Simulation summary

r²SCAN+rVV10 with HSE06 band edges predicts that F on Cl's site in CsAgCl2 (Cmcm) (site 4c at 0 0.72 0.25) has a (0/+1) defect level above the top of the valence band of 0.69 eV, a (0/+1) defect level below the bottom of the conduction band of 3.10 eV, a (−2/0) defect level above the top of the valence band of 3.01 eV and a (−2/0) defect level below the bottom of the conduction band of 0.78 eV.
r²SCAN+U shifted to the HSE06 gap predicts that Li$_3$Mn$_4$PaO$_{12}$ (Im-3) has an α$_{direct}$ at λ = 589 nm of 0.00 per μm and a theoretical maximum power conversion efficiency of a 0.5 μm thick solar cell from direct absorption of 15.6 %.
r²SCAN+rVV10 gives Gd$_2$BiO$_2$(101) deposited on hexagonal C(0001) an interfacial work of separation of 0.502 J m⁻², a shortest interatomic distance across the interface of 2.83 angstrom and a Φ(Gd$_2$BiO$_2$) − Φ(C) of -2.23 eV.
r²SCAN gives Cr2Pt9Sb (P4/mmm) an unscreened plasma frequency of 3.24 eV, an rms electron group velocity at E$_F$ of 2.46 ×10⁵ m/s, a product of electrical resistivity ρ and carrier mean free path λ of 13.4 ×10⁻¹⁶ Ω m², a smallest principal plasma frequency of 2.53 eV, a plasma frequency along the direction where it is highest of 3.54 eV and an electrical resistivity times electron mean free path (ρ·λ) for transport along the best axis of 11.6 ×10⁻¹⁶ Ω m².
r²SCAN gives ordered Mo$_{0.5}$W$_{0.5}$ (P4/nmm) an a-axis length of 3.159 angstrom, a c of 6.319 angstrom, a ρ of 14.73 g/cm3 and a ⟨d$_{NN}$⟩ of 2.734 angstrom.
r²SCAN+rVV10 predicts that MnPSe3 (C2/m) has an energy above the ground-state hull of 0.0 meV/atom, an atomization energy per atom of 3.53 eV per atom and a ρ of 4.54 g/cm3.
r²SCAN gives Nb$_2$Pt$_9$Cu (P4/mmm) an average Bader charge of Nb of 1.74 e, an average Bader charge of Pt of -0.43 e and an average Bader charge of Cu of 0.42 e.
r²SCAN gives MgSe$_2$O$_7$ (P-1) (300 K) a 50% quantile of the κ$_L$-weighted phonon frequency distribution for a 100 nm grain size of 54 cm^-1.
HSE06 gives Cs$_2$LiMoF$_6$ (Fm-3m) a calculated electronic band gap of 4.51 eV.
r²SCAN gives ordered MnCo$_2$Al$_{1.5}$In$_{1.5}$ (I4/mmm) a formation energy per atom of -0.08 eV per atom.
HSE06 predicts that the IrSiTe (001) surface (P2$_1$/c) (terminated by Te over Si, from the bulk band edges) has a surface ionization energy of 5.45 eV.
HSE06 predicts that GeC (P3m1) (under 2 GPa pressure) has a calculated electronic band gap of 2.75 eV.
HSE06 with spin–orbit coupling predicts that AlN/In0.0625Al0.9375N on GaN(0001) (remark: this method failed a lab check: barrier for holes) has a VBO (AlN relative to In$_{0.0625}$Al$_{0.9375}$N) of 0.0409 eV.
r²SCAN+rVV10 predicts that Tl4Y3PuSe8 (R-3m) has an electron effective mass of 11.00 mₑ.
PBEsol gives HfO$_2$ (Fm-3m) (in the AmO$_2$ lattice) a calculated electronic band gap of 3.29 eV. In experiments on unstrained HfO2 (monoclinic, P21/c), the band gap is 5.7 eV.
HSE06 with spin–orbit coupling gives In0.0625Al0.5Ga0.4375As/In0.125Ga0.875As on InP(001) a CBO (In$_{0.125}$Ga$_{0.875}$As relative to In$_{0.0625}$Al$_{0.5}$Ga$_{0.4375}$As) of -0.517 eV, a VBO (In$_{0.0625}$Al$_{0.5}$Ga$_{0.4375}$As relative to In$_{0.125}$Ga$_{0.875}$As) of -0.262 eV, a calculated band gap of In$_{0.0625}$Al$_{0.5}$Ga$_{0.4375}$As of 1.40 eV and a calculated band gap of In$_{0.125}$Ga$_{0.875}$As of 0.616 eV.
r²SCAN+rVV10 with HSE06 band edges predicts that a CdSnAs$_2$(110)/AlF$_3$(11-20) heterostructure has a VBO (CdSnAs$_2$ relative to AlF$_3$) of 7.11 eV and a CBO (CdSnAs$_2$ relative to AlF$_3$) of -3.45 eV.
r²SCAN with spin–orbit coupling predicts that Li2MgSiO4 (P21/c) has a magnitude of the valence-band spin splitting of 0.00 meV, an α (VB spin splitting) of 0.00 eV Å, a SOC-induced conduction-band spin splitting of 0.00 meV and a coefficient α of the linear-in-k spin splitting in the conduction band of 0.00 eV Å.
HSE06 with spin–orbit coupling predicts that electrons in SrAlH5 (Pbcm) has a 300 K Seebeck coefficient when doped to 1e+18 carriers per cubic centimeter of -459 uV/K, a 300 K Seebeck coefficient when doped to 1e+19 carriers per cubic centimeter of -264 uV/K and a 300 K Seebeck coefficient when doped to 1e+20 carriers per cubic centimeter of -98 uV/K.
r²SCAN with spin–orbit coupling gives cinnabar (HgS) (P3221) a σ$_{aa}$/τ at zero doping and T = 900 K of 0.00032 ×10¹⁸ per Ω m s and a σ$_c$/τ (undoped, 900 K) of 0.00042 ×10¹⁸ per Ω m s.
r²SCAN gives Hf$_5$VSb$_2$ (I4/mcm) an absolute value of the nuclear quadrupole coupling constant of antimony of 196 MHz and a max. NQR freq. (Sb) of 53.4 MHz.
r²SCAN+rVV10 shifted to the HSE06 gap predicts that C$_{13}$H$_{13}$N$_3$O$_2$ (P2$_1$) has a n (λ = 589 nm, E at 32° to a) of 1.84, a refractive index at 589 nm at 35° to the c axis of 1.95 and a refractive index along the b axis at 589 nm of 2.21.
r²SCAN gives AgAu$_6$Zn$_4$ (I-42m) an average Bader charge of Ag of 0.13 e, an average Bader charge of Au of -0.42 e and an average Bader charge of Zn of 0.60 e.
r²SCAN+U predicts that CrMgO6Pu (No. 163) has an electric field gradient V$_{zz}$ at Mg of 0.33 ×10²¹ V/m², an asymmetry parameter η of the Mg EFG tensor of 0.00, an absolute value of the nuclear quadrupole coupling constant of magnesium of 1.57 MHz, a max. NQR freq. (Mg) of 0.472 MHz, an electric field gradient V$_{zz}$ at Cr of 1.32 ×10²¹ V/m² and an asymmetry parameter η of the Cr EFG tensor of 0.00.
LDA gives Cd$_6$S$_5$Se (C2/m) a calculated electronic band gap of 0.00 eV.
PBEsol gives Pb2AcAgSe4 (I4/mmm) (lattice parameters set to NaAcPb2Se4 values) a frequency of the lowest Γ-point optical mode (negative values denote imaginary frequencies) of -51.65 cm^-1.
HSE06+BSE predicts that CaAlAsO (P6$_3$mc) has an index of refraction n at a wavelength of 589 nm accounting for electron-hole attraction of 2.770.
r²SCAN+U gives VGaMgO4 (P4_122) (for T = 300 K) a lattice thermal conductivity along the a axis within a single 100 nm grain of 13 W m-1 K-1, a lattice thermal conductivity along the b axis within a single 100 nm grain of 13 W m-1 K-1 and a lattice thermal conductivity along the c axis within a single 100 nm grain of 12 W m-1 K-1.
r²SCAN gives B2ErIr3 (No. 191) an Er 5d partial density of states at the Fermi level per eV per Er atom of 0.19, an Ir 5d partial density of states at the Fermi level per eV per Ir atom of 0.36 and a B 2p partial density of states at the Fermi level per eV per B atom of 0.14.
r²SCAN+rVV10 gives amorphous (HfO$_2$)$_{0.578}$(SiO$_2$)$_{0.266}$(Lu$_2$O$_3$)$_{0.081}$(Al$_2$O$_3$)$_{0.075}$ (remark: a learned potential made the glass) a Cahill-Watson-Pohl minimum thermal conductivity at T = 300 K of 0.92 W m-1 K-1, a Cahill-Pohl minimum thermal conductivity at high temperature of 1.0 W m-1 K-1, a longitudinal elastic wave speed of 4.73 km/s and a transverse sound velocity of 2.58 km/s.
r²SCAN gives Ni$_5$Zn$_2$As (I4/mmm) a maximum ρλ over the transport axes of 11.9 ×10⁻¹⁶ Ω m².
r²SCAN+rVV10 gives C$_{10}$H$_{12}$Cl$_2$N$_2$ (P2$_1$/c) a C 2p electron count per atom (filled states) of 2.8, a barycentre of the filled part of the C 2p band referenced to the valence band edge E$_v$ of -5.01 eV, a H 1s electron count per atom (filled states) of 0.6, a barycentre of the filled part of the H 1s band referenced to the valence band edge E$_v$ of -6.64 eV, a N 2p electron count per atom (filled states) of 3.9 and a barycentre of the filled part of the N 2p band referenced to the valence band edge E$_v$ of -8.00 eV.